Calculations on orthorhombic CdCu2Se2SiTe2 in No. 42 with r2SCAN+rVV10 yield an E_hull of 32 meV/atom, an atomisation energy per atom of 3.41 eV per atom, a theoretical density of 5.71 g/cc and a DFT+SOC formation energy of -0.306 eV per atom. Calculations on monoclinic AgF5V in No. 15 with r2SCAN+U yield an E_hull of 0.0 meV/atom and a theoretical density of 4.11 g/cc. With r2SCAN+U, we obtain for monoclinic Cl8GaKPu2 in No. 10 an E_hull of 98 meV/atom and a theoretical density of 3.73 g/cc. Calculations on trigonal Cs3Mo2O8Rb in No. 164 with r²SCAN yield an E_hull of 1 meV/atom, an atomisation energy per atom of 4.91 eV per atom and a theoretical density of 4.22 g/cc. Calculations on triclinic C18H34MnN4O14 in No. 2 with r2SCAN+rVV10 yield an E_hull of 94 meV/atom, an atomisation energy per atom of 4.57 eV per atom and a theoretical density of 1.54 g/cc. Calculations on monoclinic KHCO3 in No. 14 with r2SCAN+rVV10 yield an E_hull of 0.0 meV/atom, an atomisation energy per atom of 4.92 eV per atom and a theoretical density of 2.28 g/cc. Measurements on KHCO3 (P21/c) find a density of 2.17 g/cm³ (kalicinite). With r2SCAN+rVV10, we obtain for triclinic C10H14N3NaO5S in No. 2 an E_hull of 175 meV/atom, an atomisation energy per atom of 4.64 eV per atom and a theoretical density of 1.64 g/cc. With r2SCAN+rVV10, we obtain for triclinic C20H12ClFO2S in No. 2 an E_hull of 268 meV/atom, an atomisation energy per atom of 5.32 eV per atom and a theoretical density of 1.60 g/cc.